Simulation summary

DFT (r2SCAN) gives CoAl<sub>6</sub> (Cmcm) a calculated band gap of 0.00 eV.

r2SCAN+rVV10 predicts that Ta<sub>0.5</sub>Hf<sub>0.24</sub>La<sub>0.2</sub>W<sub>0.06</sub>O<sub>2.21</sub> glass (remark: a learned potential made the glass) has a mass density ρ<sub>m</sub> of 7.659 g cm⁻³, an E of 87.034 GPa, an average coordination number of the cations of 6.106, a mean bond length ⟨d⟩ of 2.129 Å and a formation energy of -3.286 eV atom⁻¹.

r2SCAN+U gives CoF2 (Pa-3) an electron effective mass of 8.70 m_0.

hybrid DFT (HSE06) predicts that Cl on the O site in antiferroelectric PbZrO<sub>3</sub> (Wyck. 4f, x/a = 0, y/b = 0.5, z/c = 0.27) has a (+1/-1) CTL above the VBM of 3.73 eV and a (+1/-1) CTL below the CBM of 0.16 eV.